crystal  symmetry  theory  remark  result
RbLiUS3  Cmcm  r2SCAN+rVV10 shifted to the HSE06 gap  -  calculated offset of the absorption onset above the band gap 0.13 eV; threshold energy for direct absorption of 10 per micrometer 3.00 eV; absorption coefficient at 589 nm from direct transitions 0.00 per μm; ideal solar cell efficiency η (thickness L = 0.5 μm, direct absorption) 6.7 %
amorphous Zr54Ni21Cu17Si8  -  DFT (r2SCAN)  a learned potential made the glass  isochoric specific heat capacity from harmonic phonons at 100 K 0.220 J/(g K); isochoric specific heat capacity from harmonic phonons at 150 K 0.272 J/(g K); isochoric specific heat capacity from harmonic phonons at 200 K 0.296 J/(g K); isochoric specific heat capacity from harmonic phonons at 250 K 0.308 J/(g K); isochoric specific heat capacity from harmonic phonons at 300 K 0.316 J/(g K); isochoric specific heat capacity from harmonic phonons at 400 K 0.324 J/(g K)
CdZnTe2(100) [zincblende (110)]/BaTiSi3O9(0001)  -  r2SCAN+rVV10 with HSE06 band edges  -  valence band offset ΔEv (positive if lower in BaTiSi3O9) 2.56 eV; conduction band offset ΔEc (positive if lower in BaTiSi3O9) -0.976 eV
Hf3WCN3  Amm2  r2SCAN+D3(BJ)-ATM  -  formation energy per atom -1.33 eV/atom
Y5Cu2In  I4/mcm  DFT (r2SCAN)  -  Vzz(Cu) -3.31 ×10²¹ V/m²; (Vxx − Vyy)/Vzz at the Cu site 0.84; modulus of the copper nuclear quadrupole coupling e²Qq/h 17.6 MHz; highest nuclear quadrupole resonance frequency of copper 9.77 MHz; Vzz(In) -4.87 ×10²¹ V/m²; (Vxx − Vyy)/Vzz at the In site 0.00
Ce2Ni5C3  P4/mbm  DFT (r2SCAN)  -  magnetic moment at the Ce site 0.82 μ_B
SrAg2GeTe4  I222  r2SCAN+rVV10  -  single-crystal elastic constant C11 82.6 GPa; single-crystal elastic constant C12 34.8 GPa; single-crystal elastic constant C13 26.4 GPa; single-crystal elastic constant C22 37.5 GPa; single-crystal elastic constant C23 23.7 GPa; single-crystal elastic constant C33 39.9 GPa
MgInF3  Pm-3m  DFT (r2SCAN)  -  calculated band gap 3.15 eV